Calculated properties

Crystal; Space group; Theory; Result
hexagonal CuInSn2; P-6m2; MACE-MPA-0 (machine-learned potential); "cell volume V 195.5 Å³; number of atoms in the cell 8"
orthorhombic SrRu2S5; Pmn21; DFT (r2SCAN); cell volume V (Z = 10) 1454 Å³
monoclinic Mo4WAl; C2/m; DFT-PBEsol; "cell volume V 182.8 Å³; number of atoms in the cell 12"
tetragonal Co2GeSi; P4/mmm; MACE-MPA-0 (machine-learned potential); "cell volume V 45.24 Å³; number of formula units Z 1"
monoclinic C13H8N4S4; C2/c; r2SCAN+rVV10; "cell volume V 1399 Å³; number of formula units Z 4; volume per atom 12.06 Å³"
hexagonal BaV6O11; P63/mmc; DFT (r2SCAN); cell volume V (36 atoms) 385.6 Å³
triclinic C10H6F6N2O2; P-1; SevenNet-0+D3(BJ) (machine-learned potential); "cell volume V 263.1 Å³; number of atoms in the cell 26"
Ti4PSb3; Cmmm; DFT (r2SCAN); "cell volume V 321.4 Å³; number of atoms in the cell 16; volume per atom 20.09 Å³"
ScTa3S6; R32; hybrid DFT (HSE06); cell volume V (hexagonal axes, Z = 3) 563.1 Å³
monoclinic CdBe2SeS2; Cc; PET-OMAD-S (machine-learned potential); "cell volume V (24 atoms) 430.7 Å³; volume per atom 17.95 Å³"
wurtzite gallium mononitride; P63mc; DFT-PBE; cell volume V (4 atoms) 47.04 Å³
InGaPAs; Pm; DFT-PBEsol; "cell volume V 191.2 Å³; number of atoms in the cell 8"
trigonal SnSTe; P3m1; HSE06+D3(BJ); cell volume V (6 atoms) 152.9 Å³
WAs2; C2/m; DFT-PBE; "cell volume V 207.6 Å³; number of formula units Z 4"
orthorhombic Ni2CdB2; Cmmm; DFT (r2SCAN); "cell volume V 102.5 Å³; number of formula units Z 2; volume per atom 10.25 Å³"
hexagonal La2O3; P-3m1; PBE+D3(BJ); cell volume V (5 atoms) 81.50 Å³
trigonal RbInGa2Br8; P-3; r2SCAN+rVV10; "cell volume V 423.7 Å³; number of formula units Z 1"
Pb2SnSSe2; Fmm2; SevenNet-0 (machine-learned potential); "cell volume V 681.5 Å³; number of atoms in the cell 24; volume per atom 28.40 Å³"
trigonal Mg2As2Te2Se3; P-3m1; r2SCAN+rVV10; "cell volume V 217.1 Å³; number of formula units Z 1"
tetragonal Sn4PSe3; I4/mmm; DFT-PBEsol; cell volume V (Z = 2) 398.0 Å³
orthorhombic AgRu; Pmmn; r2SCAN+rVV10; cell volume V (Z = 2) 60.75 Å³
Mg3Pt2ZnSi2; P3m1; DFT (LDA); "cell volume V 126.7 Å³; number of atoms in the cell 8"
AgAl2AsSe2; I-4m2; DFT (r2SCAN); "cell volume V (Z = 2) 288.7 Å³; volume per atom 24.06 Å³"
orthorhombic Sn5Se4Te; Immm; DFT-PBEsol; "cell volume V 546.0 Å³; number of formula units Z 2"